First-principles data

crystal & space group & theory & remark & result \\
\hline
Lu(OH)$_3$ & Cc & r²SCAN+D4 & - & magnetic moment 0.00 μB per formula unit \\
MnCo2PdNi4 & P-4m2 & DFT-PBEsol & another spin order may be lower & magnetic moment 9.06 μB per formula unit \\
intermetallic TiMn$_3$Ir$_4$ & Cmmm & SCAN & the magnetic order is undecided & total magnetic moment per formula unit 3.09 μB \\
Ca$_3$CdO$_4$ (calcium cadmium oxide) & Pm$\bar{3}$m & DFT-r2SCAN & - & magnetic moment per formula unit 0.00 μB \\
KSbF6 & P42/mcm & r²SCAN+rVV10 & - & net moment 0.00 μB/formula unit \\
Cu$_4$B$_9$Se$_9$ & P$\bar{1}$ & r²SCANh & - & net moment per formula unit 0.00 μB \\
Sc3Zr3MnSb2 & P-62m & DFT-r2SCAN & other calculations of this phase find no net moment & total spin moment 1.90 μB per formula unit \\
Ca2FeTaO6 & P21/c & r²SCAN+U & - & net magnetic moment 0.00 μB/formula unit \\
Ba$_4$P$_2$S & I$\bar{4}$2d & r²SCAN+rVV10 & - & magnetic moment 0.00 μB per formula unit \\
LiMnTiI$_6$ (lithium manganese titanium iodide) & P312 & r²SCAN+U+rVV10 & the magnetic order is undecided & magnetic moment per formula unit 0.00 μB \\
HfZr4C5 & I4/mmm & DFT-PBEsol & - & magnetic moment 0.00 μB/formula unit \\
Cs2CrF5 & P4/mmm & HISS & - & magnetic moment 0.00 μB per formula unit \\
NaMnTiI6 & P312 & r²SCAN+U+rVV10 & the magnetic order is undecided & net magnetic moment 6.00 μB per formula unit \\
NbCo2Pt & P4/mmm & DFT-PBEsol & - & net magnetic moment 0.72 μB/formula unit \\
CuBeSe$_2$ (copper beryllium selenide) & P$\bar{4}$m2 & DFT-r2SCAN & - & magnetic moment per formula unit 0.00 μB \\
WNF & P$\bar{6}$2m & DFT-r2SCAN & - & total spin moment per formula unit 0.00 μB \\
α-K$_2$CO$_3$ & - & DFT-r2SCAN & - & total spin moment per formula unit 0.00 μB \\
Cs$_2$TeO$_3$ & P$\bar{3}$ & DFT-PBE & - & total magnetic moment 0.00 μB per formula unit \\
Ra2US4 & Pbam & r²SCAN+rVV10 & - & magnetic moment 2.00 μB per formula unit \\
Sc$_2$TeO$_6$ & P4$_2$/mnm & DFT-PBE & - & total magnetic moment 0.00 μB per formula unit \\
intermetallic Al$_4$MnPd$_5$ & P4/mmm & DFT-HSE06 & not the ground state & total spin moment per formula unit 4.71 μB \\
intermetallic Mn$_3$FeCo$_4$ & P4/mmm & rVV10 & - & total magnetic moment 16.8 μB per formula unit \\
TaV$_2$SnS$_8$ (tantalum vanadium tin sulfide) & P2/m & DFT (LDA) & another spin order may be lower & magnetic moment 1.55 μB/formula unit \\
BaNiInF$_7$ (barium nickel indium fluoride) & C2/c & DFT-r2SCAN & another spin order may be lower & net magnetic moment 2.0 μB/formula unit \\
MnNiS4 & C2/m & r²SCAN+rVV10 & other calculations of this phase find no net moment & net magnetic moment 2.66 μB/formula unit \\
cryolite-type Na$_3$NiF$_6$ & - & r²SCAN+U & the magnetic order is undecided & magnetic moment 1.0 μB/formula unit \\
BaSn2 & P-3m1 & HSE06+D3 & - & total magnetic moment 0.00 μB per formula unit \\
Y$_5$Co$_3$C$_8$Cl$_2$ & P1 & DFT-PBE & - & magnetic moment 0.00 μB per formula unit \\
9R-BaSiO$_3$ & - & DFT-PBE & - & total magnetic moment per formula unit 0.00 μB \\
intermetallic Mn$_2$V$_2$Cr$_3$Ru & Pmmm & PBEsol+SOC & doubtful; another spin order may be lower & net moment 1.77 μB/formula unit \\
Cu2MgSiTe3Se & Cm, no. 8 & r²SCAN+rVV10 & - & total magnetic moment per formula unit 0.00 μB \\
ZrCoH$_3$ (zirconium cobalt hydride) & Cmcm & r²SCAN+rVV10 & - & magnetic moment 0.00 μB per formula unit \\